Simulation summary

Task: estimate the TASK result for SbTe2 (C2/m).
Answer: DOS within ~0.2 eV of E_F 0.411 states/eV per atom

Q: What does HSE give for GaYNa2Cl6 (R3, rhombohedral)?
A: The calculated electronic band gap is 4.9 eV.

Task: estimate the r2SCAN+U+rVV10 result for Fe2MgTlCl8 (P-1, triclinic).
Answer: saturation magnetic polarisation J_s 0.36 T and spin polarization at E_F -100 %

Task: estimate the r²SCAN result for IrS2 (C2/m, monoclinic).
Answer: interband imaginary permittivity ε″ at 3 eV 15 and interband imaginary permittivity ε″ at 5 eV 9.5

Task: estimate the an optimally tuned hybrid with spin-orbit coupling result for Cu2SrO2 (I41/amd, tetragonal).
Answer: calculated electronic band gap 3.7 eV
In experiments on Cu2SrO2 (I41/amd), the band gap is 3.3 eV (tetragonal, direct).

Q: What does r2SCAN with HSE06 band edges give for the point defect v(N) in GaN (remark: further charges may be stable)?
A: The spectral width of the emission at room temperature (e⁻ capture, initial q = +3) is 0.53 eV.

Task: estimate the r²SCAN result for Be2BaH6 (C2/c, monoclinic).
Answer: electric field gradient V_zz at Ba 3.96 ×10²¹ V/m², asymmetry parameter of the electric field gradient at Ba 0.53, Ba NQCC (absolute value) 22.6 MHz, frequency of the uppermost Ba NQR line 11.8 MHz, electric field gradient V_zz at Be -0.36 ×10²¹ V/m² and asymmetry parameter of the electric field gradient at Be 0.94

Task: estimate the r²SCAN result for Ga2Ba2Ge2As (C2/m, monoclinic).
Answer: Ga NQCC (absolute value) 16.0 MHz, frequency of the uppermost Ga NQR line 8.11 MHz, electric field gradient V_zz at Ge -3.06 ×10²¹ V/m², asymmetry parameter of the electric field gradient at Ge 0.32, Ge NQCC (absolute value) 14.5 MHz and frequency of the uppermost Ge NQR line 2.40 MHz

Q: What does r2SCAN+rVV10 give for Mo2TeSe3 (P-6m2) (at 600 K)?
A: The intragrain lattice thermal conductivity along a for a grain size of 100 nm is 12 W/(m K), the lattice thermal conductivity along the b axis within a single 100 nm grain is 12 W/(m K) and the κ_L ∥ c (within one 100 nm grain) is 0.30 W/(m K).

Q: What does r²SCAN give for WMnCa2N4 (Pmn21, orthorhombic)?
A: The energy above the hull (EAH) is 21 meV/atom, the cohesive energy is 5.35 eV/atom, the crystal density is 5.10 g/cm³ and the formation energy E_f calculated with spin–orbit coupling (SOC) is -1.031 eV/atom.

Task: estimate the r²SCAN result for Al7Pt4Ca3 (C2/m, monoclinic).
Answer: Ca 3d contribution to N(E_F) in states per eV per Ca atom 0.30, Pt 5d contribution to N(E_F) in states per eV per Pt atom 0.19 and Al 3p contribution to N(E_F) in states per eV per Al atom 0.36

Task: estimate the r²SCAN result for CuSbBO5 (C2/c, monoclinic).
Answer: nearest-neighbour B–O distance 1.44 Å, nearest-neighbour Cu–O distance 1.90 Å and nearest-neighbour Sb–O distance 1.94 Å